DFT results

compound, symmetry, method, result
KScGeTe3, P2_1/m, r2SCAN+rVV10 shifted to the HSE06 gap, refractive index at long wavelengths 3.12; electronic permittivity 9.74; refractive index at 589 nm 3.46; birefringence at long wavelengths 0.768; birefringence at 589 nm 0.556; onset of direct absorption at 1 per μm 1.37 eV
Cs2AgCrI6, Fm-3m, r2SCAN+U+rVV10 shifted to the HSE06 gap, refractive index at long wavelengths 2.50; electronic permittivity 6.23; refractive index at 589 nm 1.89; onset of direct absorption at 1 per μm 1.62 eV; calculated onset above band gap 0.46 eV; onset of direct absorption at 10 per μm 1.69 eV
K2PtCl6-type Cs2TcCl6, -, r2SCAN+rVV10 shifted to the HSE06 gap, refractive index at long wavelengths 1.87; electronic permittivity 3.48; refractive index at 589 nm 1.92; Abbe number 19; onset of direct absorption at 1 per μm 3.50 eV; calculated onset above band gap 0.24 eV
BaPdO2, Cmcm, r2SCAN shifted to the HSE06 gap, refractive index at long wavelengths 2.06; electronic permittivity 4.24; refractive index at 589 nm 2.13; birefringence at long wavelengths 0.208; birefringence at 589 nm 0.237; Abbe number 22
GdBiSe3, R3m, r2SCAN+rVV10 shifted to the HSE06 gap, refractive index at long wavelengths 3.20; electronic permittivity 10.2; refractive index at 589 nm 3.97; birefringence at long wavelengths 0.214; birefringence at 589 nm 0.559; onset of direct absorption at 1 per μm 1.70 eV
CsZn2In2F7, R32, r2SCAN shifted to the HSE06 gap, refractive index at long wavelengths 1.79; electronic permittivity 3.19; refractive index at 589 nm 1.91; birefringence at long wavelengths 0.187; birefringence at 589 nm 0.297; onset of direct absorption at 1 per μm 3.00 eV
K2AgIn3F12, R-3m, r2SCAN shifted to the HSE06 gap, refractive index at long wavelengths 1.44; electronic permittivity 2.07; refractive index at 589 nm 1.45; birefringence at long wavelengths 0.018; birefringence at 589 nm 0.019; Abbe number 68
C16H24B2P2, P-1, r2SCAN+rVV10 shifted to the HSE06 gap, refractive index at long wavelengths 1.76; electronic permittivity 3.09; refractive index at 589 nm 1.79; birefringence at long wavelengths 0.258; birefringence at 589 nm 0.288; Abbe number 29
PuTa3O10, Fddd, r2SCAN shifted to the HSE06 gap, refractive index at long wavelengths 2.01; electronic permittivity 4.03; refractive index at 589 nm 2.04; birefringence at long wavelengths 0.132; birefringence at 589 nm 0.139; Abbe number 41
C22H12N2, P2_1/c, r2SCAN+rVV10 shifted to the HSE06 gap, refractive index at long wavelengths 2.16; electronic permittivity 4.66; refractive index at 589 nm 2.48; birefringence at long wavelengths 0.969; birefringence at 589 nm 1.436; onset of direct absorption at 1 per μm 2.65 eV
CdSb2O6, P-31m, r2SCAN shifted to the HSE06 gap, refractive index at long wavelengths 1.90; electronic permittivity 3.63; refractive index at 589 nm 1.94; birefringence at long wavelengths 0.062; birefringence at 589 nm 0.062; Abbe number 35
Ba6Nd2Ti4O17, P63/mmc, r2SCAN shifted to the HSE06 gap, refractive index at long wavelengths 1.98; electronic permittivity 3.93; refractive index at 589 nm 2.03; birefringence at long wavelengths 0.053; birefringence at 589 nm 0.057; Abbe number 32